compound; symmetry; case; theory; result
SrCdAlF7; C2/m; -; DFT (r2SCAN); "density 4.76 g/cm³; energy above the convex hull of competing phases 15 meV per atom; cohesive energy 4.83 eV/atom"
Ti2PdAgAl2; P-6m2; -; PBEsol+SOC; DOS within ~0.2 eV of EF 0.826 states/eV per atom
AgAu4In; Cmmm; -; DFT (r2SCAN); "orbital-resolved DOS at EF for Ag 4d (eV⁻¹ per Ag atom) 0.061; orbital-resolved DOS at EF for Au 5d (eV⁻¹ per Au atom) 0.077; orbital-resolved DOS at EF for In 5s (eV⁻¹ per In atom) 0.15; orbital-resolved DOS at EF for In 5p (eV⁻¹ per In atom) 0.40"
Nb2CoPtGe2; Pmc21; -; DFT (r2SCAN); volume 14.9 Å^3/atom
frohbergite (FeTe2); -; -; DFT (r2SCAN); K0 97 GPa
Pd4Zn2GaGe; P4/mmm; -; DFT (r2SCAN); K0 156 GPa
Li4SrP2; R-3m; electrons in the conduction band; r2SCAN + spin-orbit coupling; "maximum power factor per unit relaxation time (PF/τ) at 300 K 13 ×10¹⁰ W/(m K² s); maximum power factor per unit relaxation time (PF/τ) at 600 K 36 ×10¹⁰ W/(m K² s); maximum power factor per unit relaxation time (PF/τ) at 900 K 62 ×10¹⁰ W/(m K² s)"
YCuZnP2; P3m1; -; DFT (r2SCAN); "phonon free energy Fph(50 K) 36 meV per atom; phonon free energy Fph(100 K) 32 meV per atom; phonon free energy Fph(200 K) 15 meV per atom; phonon free energy Fph(298 K) -12 meV per atom; phonon free energy Fph(600 K) -137 meV per atom; phonon free energy Fph(1000 K) -362 meV per atom"
Pd2Cu8Zn; P-1; -; DFT (r2SCAN); DOS at EF 0.30 per eV per atom
ordered Hf0.25Zr0.75N; Pm-3m; -; DFT (r2SCAN); K0 269 GPa
Na4Ra3P4; Immm; -; r2SCAN+rVV10 shifted to the HSE06 gap; "calculated onset–gap separation (E_onset − E_gap) 0.62 eV; absorption threshold for vertical transitions at α = 10 μm⁻¹ 2.72 eV; direct absorption coefficient at 589 nm 3.5 per μm; ideal solar cell efficiency η (thickness L = 0.5 μm, direct absorption) 20.4 %"
Co2O(PO4); C2/c; -; r2SCAN+U; K0 155 GPa